DFT results

We ran rev-vdW-DF2 on cadmium cyanamide (R-3m, #166) ((0001) in-plane biaxial strain of -1%) and found that its strain energy is 1.066 meV per atom and its direction-averaged in-plane stress σip (positive for tension) is -1.282 GPa.
We ran r2SCAN on SrAl2C2 (P-3m1, #164) ((0001) in-plane biaxial strain of +1%) and found that its strain energy is 2.559 meV per atom and its direction-averaged in-plane stress σip (positive for tension) is 2.905 GPa.
When Pd8Sn3 (C2/m, #12) (+1.5% axial strain in the [100] direction) is calculated with HSE06, the strain energy is 0.268 meV per atom and the uniaxial stress σ (positive in tension) is 0.372 GPa.
We ran r2SCAN on Ta2Co (I4/mcm, #140) (+1.6% axial strain in the [001] direction) and found that its strain energy is 4.060 meV per atom and its uniaxial stress σ (positive in tension) is 5.040 GPa.
When ScNb2O6 (P21, #4) (+2% axial strain in the [100] direction) is calculated with PET-OMat-S (machine-learned potential), the strain energy is 2.157 meV per atom and the uniaxial stress σ (positive in tension) is 2.826 GPa.
When CuPt-ordered GaP0.5As0.5 ((0001) plane strained biaxially by +1%, remaining dimensions unchanged) is calculated with r2SCAN, the strain energy is 2.444 meV per atom and the direction-averaged in-plane stress σip (positive for tension) is 1.945 GPa.
When Pb2MgSnTe4 (R3m) (+2% biaxial strain in the (11-20) plane, other dimensions held) is calculated with CHGNet 0.3.0 (machine-learned potential), the strain energy is 0.919 meV per atom and the direction-averaged in-plane stress σip (positive for tension) is 0.503 GPa.
We ran rev-vdW-DF2 on 1T-hafnium diselenide (+4.5% axial strain in the [1-100] direction) (remark: doubtful: two programs disagree under rev-vdW-DF2) and found that its strain energy is 16.30 meV per atom.
We ran PBEsol on Au2InBi (P4/mmm) (-2.25% uniaxial strain along [100], other dimensions held) (remark: doubtful) and found that its strain energy is 4.152 meV per atom.
We ran MEAM (force field) on Pt3Al (Pm-3m) (-0.75% uniaxial strain along [111]) and found that its strain energy is 0.634 meV per atom and its uniaxial stress σ (positive in tension) is -1.878 GPa.
When cadmium telluride (+1.5% axial strain in the [110] direction) is calculated with PET-OMat-S (machine-learned potential), the strain energy is 0.914 meV per atom and the uniaxial stress σ (positive in tension) is 0.542 GPa.
We ran PET-OMat-S (machine-learned potential) on Nb3CrC4 (Pm-3m) (-2% biaxial strain in the (001) plane) and found that its strain energy is 18.66 meV per atom and its direction-averaged in-plane stress σip (positive for tension) is -14.14 GPa.
When K2TlAsCl6 (R3, #146) ((11-20) in-plane biaxial strain of -0.8%) is calculated with MACE-MPA-0 (machine-learned potential), the strain energy is 0.235 meV per atom and the direction-averaged in-plane stress σip (positive for tension) is -0.146 GPa.
When Al3AsSb2 (P3m1, #156) ((0001) in-plane biaxial strain of -2.4%) is calculated with r2SCAN, the strain energy is 13.71 meV per atom and the direction-averaged in-plane stress σip (positive for tension) is -3.467 GPa.
When Ti3Co3Ge2Si (P-62m, #189) (-3% axial strain in the [11-20] direction) is calculated with PET-OMat-S (machine-learned potential), the strain energy is 7.901 meV per atom and the uniaxial stress σ (positive in tension) is -6.298 GPa.
We ran rVV10 on ordered BiSbS1.5Te1.5 (R-3m, #166) (under +6.75% shear between [1-100] and [0001]) and found that its strain energy is 11.16 meV per atom and its τ is 1.767 GPa.